Calculated properties

Calculations on Cd3Ti4S8Cl6 (space group C2/m) with r²SCAN+D4 yield a unit cell volume of 921.1 Å³, a number of atoms in the cell of 42 and a volume per atom of 21.93 Å³.

Calculations on tetragonal Rb3NbO8 (space group I-42m, No. 121) with PBEsol yield a cell volume V (24 atoms) of 396.2 Å³.

Calculations on monoclinic WCo23Rh24As24 (space group Pm, No. 6) with r2SCAN yield a unit cell volume of 941.0 Å³ and a number of formula units Z of 1.

Calculations on rhombohedral LaBN2 (space group R-3m, No. 166) with PBEsol yield a unit cell volume (hexagonal axes) of 197.3 Å³, a number of formula units Z of 3 and a volume per atom of 16.44 Å³.